Calculations on RhScBa3O6 (space group #167) with r2SCAN meta-GGA yield a nearest-neighbour Rh–O distance of 2.08 Å, a nearest-neighbour Sc–O distance of 2.15 Å and a nearest-neighbour Ba–O distance of 2.63 Å. With r2SCAN+U, we obtain for Li4SnVO6 (space group C2) a nearest-neighbour V–O distance of 1.88 Å, a nearest-neighbour Li–O distance of 2.03 Å and a nearest-neighbour Sn–O distance of 2.03 Å. With r2SCAN meta-GGA, we obtain for SnNbLa (space group #129) a nearest-neighbour Nb–Sn distance of 2.92 Å and a nearest-neighbour La–Sn distance of 3.22 Å. Calculations on TaTe2Cl6 (space group #2) with r2SCAN+rVV10 yield a nearest-neighbour Ta–Cl distance of 2.32 Å and a distance between nearest tellurium atoms of 2.70 Å. With r2SCAN meta-GGA, we obtain for Mg2CaSr4 (space group #166) a nearest-neighbour Sr–Mg distance of 3.58 Å and a nearest-neighbour Sr–Ca distance of 3.84 Å. Calculations on Ni7YO12 (space group #204) with r2SCAN+U yield a nearest-neighbour Ni–O distance of 1.87 Å and a nearest-neighbour Y–O distance of 2.54 Å. Calculations on GeAsP (space group #5) with r2SCAN+rVV10 yield a nearest-neighbour Ge–P distance of 2.33 Å and a nearest-neighbour As–P distance of 2.34 Å. With r2SCAN+rVV10, we obtain for RuSiON5H12F7 (space group #7) a nearest-neighbour N–H distance of 1.02 Å, a nearest-neighbour O–N distance of 1.15 Å, a nearest-neighbour Si–F distance of 1.68 Å, a nearest-neighbour Ru–N distance of 1.72 Å and a nearest-neighbour Ru–F distance of 1.94 Å. Calculations on Y3Ir2Si4 (space group C2/m) with r2SCAN meta-GGA yield a nearest-neighbour Ir–Si distance of 2.37 Å and a nearest-neighbour Y–Si distance of 2.86 Å. With r2SCAN meta-GGA, we obtain for Sr2Ni3ZnAs4 (space group P-4m2) a nearest-neighbour Ni–As distance of 2.40 Å, a nearest-neighbour Zn–As distance of 2.54 Å and a nearest-neighbour Sr–As distance of 3.21 Å. Calculations on AgPdYLa (space group #38) with r2SCAN meta-GGA yield a nearest-neighbour La–Pd distance of 2.95 Å, a nearest-neighbour Pd–Ag distance of 2.97 Å and a nearest-neighbour Y–Ag distance of 3.01 Å. With r2SCAN meta-GGA, we obtain for Ga2CuMg3 (space group #72) a nearest-neighbour Cu–Ga distance of 2.55 Å, a nearest-neighbour Mg–Cu distance of 2.72 Å and a nearest-neighbour Mg–Ga distance of 2.78 Å.